[r2SCAN] Ir5Al6 (No. 71): C44 = 109 GPa, C55 = 92.1 GPa, C66 = 113 GPa
[r²SCAN+U] Ba2FeO4 (No. 14): C46 = -4.4 GPa
[r2SCAN] Nb3VB7 (Cmcm): C11 = 525 GPa, C12 = 152 GPa, C13 = 158 GPa, C22 = 545 GPa, C23 = 161 GPa, C33 = 542 GPa
[r2SCAN] Y6ZnIn2 (No. 189): C11 = 98.7 GPa, C12 = 32.7 GPa, C13 = 40.0 GPa, C33 = 79.2 GPa, C44 = 43.8 GPa
[r2SCAN] Fe2Rh5Pd (No. 139): C11 = 413 GPa, C12 = 107 GPa, C13 = 189 GPa, C33 = 330 GPa, C44 = 160 GPa, C66 = 80.6 GPa
[r²SCAN+U] LaMnF5 (No. 15): C11 = 166 GPa, C12 = 35.8 GPa, C13 = 62.2 GPa, C22 = 117 GPa, C23 = 62.0 GPa, C33 = 107 GPa
[r²SCAN+rVV10] C14H20O2 (P-1): C44 = 9.7 GPa, C55 = 6.6 GPa, C66 = 8.1 GPa, C14 = 5.8 GPa, C15 = 2.6 GPa, C16 = 3.0 GPa
[r2SCAN] K2MoAs2O9 (No. 14): C11 = 59.6 GPa, C12 = 11.5 GPa, C13 = 34.8 GPa, C22 = 52.5 GPa, C23 = 20.4 GPa, C33 = 127 GPa